{"formula": "V2WO8", "sg": "P212121", "case": "temperature: 150", "xc": "Boltzmann equation in r²SCAN+U", "average lattice thermal conductivity at 150 K from the Boltzmann transport equation with r2SCAN+U [W/(m·K)]": 1.66, "lowest directional κ_L at 150 K (r2SCAN+U, phonon BTE) [W/(m·K)]": 1.41, "lattice thermal conductivity anisotropy κ_max/κ_min at 150 K (r2SCAN+U, BTE)": 1.27, "mean fractional linewidth ⟨Γ/ω⟩ at T = 150 K from the r2SCAN+U phonon Boltzmann equation [%]": 3.39, "wave-like tunneling fraction of the lattice thermal conductivity at 150 K from the Boltzmann transport equation with r2SCAN+U [%]": 35.87}